Computed values

r²SCAN+rVV10 gives NaPbIn2Br6 in R3 an energy of formation of -1.0 eV/atom.
r²SCAN+SOC predicts that YCaSeS in P4mm, No. 99 ((2+2) SL) (remark: doubtful: it includes the strain energy of another functional's geometry) has an energy of formation of -2.3 eV/atom.
r²SCAN gives Zn2MgK3As3O12 in C2, No. 5 (remark: doubtful: it includes the strain energy of another functional's geometry) an energy of formation of -1.9 eV/atom.
r²SCAN predicts that NbAu3SeTe3 in R3m, No. 160 has an energy of formation of -0.3 eV/atom.